Within r²SCAN, NiYGe2 [Cmcm, No. 63] is found to have a bulk modulus K of 110 GPa.
Within r²SCAN, Ag6S2F3 [P-1, No. 2] is found to have a bulk modulus K of 53 GPa.
Within r²SCAN, Ti5Al4ScN10 [P3m1, No. 156] is found to have a bulk modulus K of 243 GPa.
Within GGA-PBEsol, Mg6RhAg [I4/mmm] is found to have a bulk modulus K of 54 GPa.
Within GGA-PBEsol, Zr2HfK3Te6 [Cm, No. 8] (remark: doubtful: it relaxed to a cell whose proportions differ from the given one's by over 8%) is found to have a bulk modulus K of 38 GPa.
Within r²SCAN, RuWV4 [P4/mmm, No. 123] is found to have a bulk modulus K of 243 GPa.
Within GGA-PBEsol, MgCdSi2P4 [I-4] is found to have a bulk modulus K of 80 GPa.
Within r²SCAN, AlRuZrSc [P4mm, No. 99] is found to have a bulk modulus K of 125 GPa.